Simulation summary

Crystal	Space group	Functional	Refractive index n along [100] at λ = 589 nm	b-axis refractive index at 589 nm	Refractive index at 589 nm for light polarized along c
PbSe2	Pnnm	r2SCAN shifted to the HSE06 gap + spin-orbit coupling	3.54	2.31	3.43